When Ba on Hf's site next to Mg on Hf's site in monoclinic HfO2 (space group P21/c) is calculated with HSE06, the Eb (Fermi energy at mid-gap, > 0 is attractive) is -0.31 eV and the Eb (Fermi energy at the conduction band edge, > 0 is attractive) is -0.31 eV.

We ran HSE06 on Be on B's site next to Be on B's site in BN (space group F-43m) and found that its Eb (Fermi energy at mid-gap, > 0 is attractive) is -0.80 eV and its Eb (Fermi energy at the conduction band edge, > 0 is attractive) is -0.80 eV.

We ran r2SCAN on Be on Al's site next to Sc on Al's site in wurtzite AlN (space group P63mc) and found that its Eb ((Be_Al–Sc_Al)× formed from Be_Al× + Sc_Al×, > 0 is attractive) is 0.08 eV and its Eb ((Be_Al–Sc_Al)′ formed from Be_Al′ + Sc_Al×, > 0 is attractive) is 0.10 eV.

When the Al_Si–Oᵢ pair in beta-silicon nitride (space group P6₃/m, No. 176) is calculated with HSE06 (remark: the host may rearrange around Al_Si–O_i(-3); the host may rearrange around O_i(-2)), the Eb (Fermi energy at the conduction band edge, > 0 is attractive) is -0.62 eV.

We ran r2SCAN on the Zn_In–Zr_In pair in bixbyite indium oxide (remark: the host may rearrange around Zn_In(+1)) and found that its Eb ((Zn_In–Zr_In)•• formed from Zn_In• + Zr_In•, > 0 is attractive) is -0.24 eV.

We ran HSE06 on the F_O–V_O pair in m-zirconia and found that its Eb ((F_O–V_O)••• formed from F_O• + V_O••, > 0 is attractive) is -0.30 eV, its Eb ((F_O–V_O)•• formed from F_O• + V_O•, > 0 is attractive) is -0.20 eV, its Eb ((F_O–V_O)• formed from F_O• + V_O×, > 0 is attractive) is 0.02 eV, its Eb ((F_O–V_O)× formed from F_O• + V_O′, > 0 is attractive) is 0.30 eV and its Eb ((F_O–V_O)′ formed from F_O× + V_O′, > 0 is attractive) is 0.32 eV.

When N on O's site next to a vacancy of Al in α-Al2O3 (space group R-3c) is calculated with r2SCAN (remark: N_O–v_Al can rearrange into a lower defect; the host may rearrange around v_Al(+1); v_Al can rearrange into a lower defect), the Eb ((N_O–V_Al)•••• formed from N_O••• + V_Al•, > 0 is attractive) is 5.21 eV.

When the Sn_Ga–Zn_Ga pair in InGaZnO₄ (IGZO) (space group P2/m, No. 10) (an ordered alloy) is calculated with r2SCAN, the Eb ((Sn_Ga–Zn_Ga)• formed from Sn_Ga• + Zn_Ga×, > 0 is attractive) is 0.24 eV and the Eb ((Sn_Ga–Zn_Ga)× formed from Sn_Ga• + Zn_Ga′, > 0 is attractive) is 0.54 eV.

When the Se_Si–Niᵢ pair in silicon-I is calculated with HSE06, the Eb (Fermi energy at the valence band edge, > 0 is attractive) is -0.02 eV, the Eb (Fermi energy at mid-gap, > 0 is attractive) is 0.04 eV, the Eb (Fermi energy at the conduction band edge, > 0 is attractive) is 0.16 eV and the Eb (neutral defects, > 0 is attractive) is 0.16 eV.

When the Be_Ga–V_Ga pair in beta-gallium oxide (space group C2/m, No. 12) is calculated with HSE06 (remark: Be_Ga–v_Ga(-4) may not be converged; Be_Ga–v_Ga can rearrange into a lower defect; v_Ga can rearrange into a lower defect), the Eb (Fermi energy at the conduction band edge, > 0 is attractive) is -0.86 eV.

When C on O's site next to S on O's site in alpha-quartz SiO2 (space group P3221) is calculated with HSE06 (remark: C_O–S_O(+3) may not be converged; S_O(+2) may not be converged; the host may rearrange around S_O(+2)), the Eb (Fermi energy at the valence band edge, > 0 is attractive) is 0.68 eV.